First-principles data

At the self-consistent phonons (a learned potential corrected by r²SCAN+U, on DFT's structure as the potential relaxed it when warm) level, cubic ordered W$_{0.5}$Mo$_{0.5}$O$_{3}$ (Fm$\bar{3}$m) (temperature: 600) shows a lowest static frequency in the superlattice at 600 K by SCPH in a potential corrected to r2SCAN+U of -39 cm⁻¹, a static frequency of the softest mode that doubles the cell at 600 K by SCPH in a potential corrected to r2SCAN+U of -39 cm⁻¹, a static frequency of the lowest optical mode at Γ at 600 K by SCPH in a potential corrected to r2SCAN+U of 22 cm⁻¹, an anharmonicity σ at 600 K by SCPH in a potential corrected to r2SCAN+U of 0.91 and an anharmonicity σ, without zero-point motion, at 600 K by SCPH in a potential corrected to r2SCAN+U of 0.95.